DFT results

crystal & space group & functional & electron effective mass [electron masses] \\
\hline
BiPS2I2 & Pm & r²SCAN & 0.36 \\
In$_2$WO$_6$ & P2/c & r²SCAN & 1.80 \\